Simulation summary

When monoclinic BaSrLaO3 (space group C2/c, #15) is calculated with MACE-MPA-0 (machine-learned potential), the unit cell volume is 465.9 Å³ and the number of formula units Z is 4.
When Nb3Co8Zn (space group R3m) is calculated with r²SCAN, the unit cell volume (hexagonal axes) is 457.2 Å³ and the number of formula units Z is 3.
When KMg2BO3F2 (space group R32) is calculated with PBEsol, the unit cell volume (hexagonal axes, 27 atoms) is 444.2 Å³.
We ran r²SCAN on trigonal LaInGa (space group P3m1, #156) and found that its unit cell volume (3 atoms) is 80.82 Å³.
We ran r²SCAN on rhombohedral CsLi2Sn2Ge2 (space group R-3m, #166) and found that its cell volume V (hexagonal axes, Z = 3) is 564.3 Å³.
We ran BEEF-vdW on monoclinic K3Nb2AsSe11 (space group Cc, #9) and found that its conventional cell volume (Z = 4) is 2063 Å³.
When rhombohedral cesium hexafluoroscandate (space group R-3c, #167) is calculated with r²SCAN, the unit cell volume (hexagonal axes) is 1411 Å³ and the number of formula units Z is 6.
When cubic HfPt2Sn (space group Fm-3m, #225) is calculated with MACE-MPA-0 (machine-learned potential), the unit-cell volume is 295.3 Å³, the number of formula units Z is 4 and the volume per atom is 18.46 Å³.
When orthorhombic BaCaNb2B8 (space group Immm, #71) is calculated with PBEsol, the unit cell volume (24 atoms) is 264.7 Å³.
When orthorhombic RhPt5 (space group Cmmm, #65) is calculated with HSE06, the unit cell volume is 178.4 Å³ and the number of formula units Z is 2.
When tetragonal SrInAlTe4 (space group P4/nbm, #125) is calculated with PET-MAD-S 1.6 (machine-learned potential), the unit cell volume (14 atoms) is 496.8 Å³ and the volume per atom is 35.48 Å³.
We ran r²SCAN+rVV10 on orthorhombic MnFeTe2 (space group Pna21, #33) and found that its unit cell volume is 469.4 Å³ and its number of formula units Z is 4.
When rhombohedral PbSb2Te4 (space group R-3m, #166) is calculated with rev-vdW-DF2, the unit cell volume (hexagonal axes) is 697.5 Å³ and the number of atoms in the cell is 21.
We ran r²SCAN on monoclinic MnSe2O6 (space group P21/c, #14) and found that its unit cell volume (Z = 2) is 250.3 Å³ and its volume per atom is 13.91 Å³.
We ran HSE06 on tetragonal La2ZnO2 (space group I4/mmm, #139) and found that its conventional cell volume (Z = 2) is 220.9 Å³.
When Ga2Al4P3Sb3 (space group Pmm2) is calculated with PET-MAD-S 1.6 (machine-learned potential), the cell volume (Z = 1) is 295.0 Å³.